Calculations on MgLa2HfO6 in R3 with MACE-MPA-0 (machine-learned potential) yield a conventional cell volume (hexagonal axes) of 402.4 Å³ and a number of atoms in the cell of 30. Calculations on HfZrSnTe6 in P3m1 with PBE+D3(BJ) yield a conventional cell volume of 266.1 Å³ and a number of atoms in the cell of 9. Calculations on Er5Ni2In in I4/mcm with r2SCAN yield a conventional cell volume of 756.5 Å³ and a number of formula units Z of 4. With PBEsol, we obtain for UCo4B in P6/mmm (remark: doubtful) a conventional cell volume of 136.7 Å³ and a number of formula units Z of 2. Calculations on klockmannite CuSe in P63/mmc with LDA yield a conventional cell volume of 224.6 Å³, a number of atoms in the cell of 12 and a volume per atom of 18.72 Å³. Calculations on Ba2TeO3 in Imm2 with r²SCAN+rVV10 yield a conventional cell volume (12 atoms) of 239.5 Å³. With r2SCAN, we obtain for CsEuF3 in Pm-3m a conventional cell volume of 109.1 Å³ and a number of formula units Z of 1. With PBEsol, we obtain for Pd3FePt4 in P4/mmm a conventional cell volume (8 atoms) of 115.4 Å³ and a volume per atom of 14.42 Å³. Calculations on Al2C in P6_3/mmc with rVV10 yield a conventional cell volume (Z = 2) of 80.52 Å³. With HSE06, we obtain for FeAuF6 in R-3 a conventional cell volume (hexagonal axes) of 350.0 Å³ and a number of atoms in the cell of 24. Calculations on CaIrB2 in Pnma with PBEsol yield a conventional cell volume of 194.7 Å³ and a number of atoms in the cell of 16. Calculations on B2 PdAl in Pm-3m with HSE06 yield a conventional cell volume of 28.41 Å³ and a number of atoms in the cell of 2. With MACE-MPA-0 (machine-learned potential), we obtain for W4TiN5 in P-6m2 a conventional cell volume (10 atoms) of 98.36 Å³. With PBEsol, we obtain for Sr2Zn2Sb2O in P63/mmc a conventional cell volume of 328.8 Å³, a number of formula units Z of 2 and a volume per atom of 23.48 Å³. With r²SCAN+rVV10, we obtain for Ba2PdZrSe5 in Cmc2_1 a conventional cell volume (Z = 4) of 970.9 Å³. With HSE06, we obtain for TiPdIrAu in I-4m2 a conventional cell volume of 121.3 Å³, a number of atoms in the cell of 8 and a volume per atom of 15.16 Å³. With PBE, we obtain for Ga4In4As3PSb4 in P3m1 a conventional cell volume of 470.6 Å³ and a number of formula units Z of 1. Calculations on Ga3AsBi2 in P3m1 with LDA yield a conventional cell volume of 166.7 Å³, a number of atoms in the cell of 6 and a volume per atom of 27.79 Å³. Calculations on wurtzite AlAs with WC yield a conventional cell volume of 93.15 Å³, a number of atoms in the cell of 4 and a volume per atom of 23.29 Å³. With r2SCAN, we obtain for Co4RuGa5 in P4/mmm a conventional cell volume (Z = 1) of 120.9 Å³ and a volume per atom of 12.09 Å³. With r²SCAN+rVV10, we obtain for Ta2Se in P4/nmm a conventional cell volume (6 atoms) of 113.2 Å³ and a volume per atom of 18.86 Å³. With r²SCAN+SOC, we obtain for Zr6CuIn in Pm-3 a conventional cell volume of 169.7 Å³ and a number of formula units Z of 1. Calculations on Sr2AgCu2V3O12 in I4_1/a with r²SCAN+U yield a conventional cell volume (160 atoms) of 2043 Å³ and a volume per atom of 12.77 Å³. Calculations on Sc3CoAg2 in Cmmm with r2SCAN yield a conventional cell volume of 437.3 Å³ and a number of formula units Z of 4.